Simulation summary

1. Mn2I5Br in Pm: r2SCAN+U+rVV10 E above hull 145 meV per atom, DOS at EF 0.14 per eV per atom, Sommerfeld parameter γ from the bare DOS at EF 2.64 mJ/(mol K²), ρ 4.96 g/cm3, formation energy per atom including spin-orbit coupling -0.565 eV/atom